DFT results

According to r2SCAN+rVV10, alpha-BaZn2As2 in Pnma has a conventional cell volume of 456.0 Å³, a number of atoms in the cell of 20 and a volume per atom of 22.80 Å³.
At the r2SCAN+D3 level, U3Si in I4/mcm shows a conventional cell volume of 298.9 Å³, a number of formula units Z of 4 and a volume per atom of 18.68 Å³.
According to EAM (force field), Mg2Pd2Ag9Au3 in Amm2 has a conventional cell volume of 547.3 Å³, a number of formula units Z of 2 and a volume per atom of 17.10 Å³.
According to r2SCAN+D3(BJ), W4Se3Te5 in #6 has a conventional cell volume (12 atoms) of 288.5 Å³.
According to DFT (LDA), Ag3SO4F in #215 has a conventional cell volume of 116.9 Å³ and a number of atoms in the cell of 9.
At the r2SCAN+rVV10 level, Ni2CoTiSb4 in #156 shows a conventional cell volume of 150.1 Å³ and a number of atoms in the cell of 8.
According to DFT-r2SCAN, Ti2ZrMgN4 in #123 has a conventional cell volume of 82.56 Å³, a number of formula units Z of 1 and a volume per atom of 10.32 Å³.
At the rev-vdW-DF2 level, Au2SrGe2 in #139 shows a conventional cell volume of 227.9 Å³, a number of atoms in the cell of 10 and a volume per atom of 22.79 Å³.
At the DFT-r2SCAN level, NdCoAsO in P4/nmm shows a conventional cell volume (Z = 2) of 132.4 Å³.
According to SevenNet-0 (machine-learned potential), Cd7Ru3 in #229 has a conventional cell volume of 865.5 Å³, a number of atoms in the cell of 40 and a volume per atom of 21.64 Å³.
According to DFT-PBEsol, Sn3Si5 in #156 has a conventional cell volume of 200.4 Å³, a number of formula units Z of 1 and a volume per atom of 25.05 Å³.
At the r2SCAN+D3(BJ) level, Tl2MgTe4 in #166 shows a conventional cell volume (hexagonal axes, 21 atoms) of 738.4 Å³.